At the DFT (r2SCAN) level, Ca3YSi4 (space group Pmm2) shows a ratio of the second-greatest to the greatest of the three principal plasma energies of 0.49, a share of sunlight that a flat surface absorbs of 59 %, a transmittance of daylight through a film 10 nm thick of 35 %, a plasmonic quality −ε1/ε2 at 300 nm of 0.08, a reflectance at 300 nm of 45 % and a contrast of the reflectance between polarisations at 300 nm of 16 points.
At the r2SCAN+rVV10 level, cubic La₃MgO (space group No. 221) shows a ratio of the second-greatest to the greatest of the three principal plasma energies of 1, a share of sunlight that a flat surface absorbs of 37 %, a transmittance of daylight through a film 200 nm thick of 0.00 %, a plasmonic quality −ε1/ε2 at 555 nm of 0.79, a reflectance at 555 nm of 67 % and a contrast of the reflectance between polarisations at 555 nm of 0 points.